Task: estimate the MACE-MPA-0 (machine-learned potential) result for Li2CdSnTeSe3 (Cm).
Answer: formation energy -0.74 eV/atom

Q: What does r2SCAN give for ZnGe13Si17P (P1, #1)?
A: The formation energy is 0.03 eV/atom.